Computed values

At the GFN1-xTB (tight binding) level, GaAl₇As₈ (#25) shows a unit cell volume of 351.3 Å³ and a number of formula units Z of 1.

According to GGA-PBE, hcp Sc (#194) has a volume of the unit cell of 49.45 Å³ and a number of atoms in the cell of 2.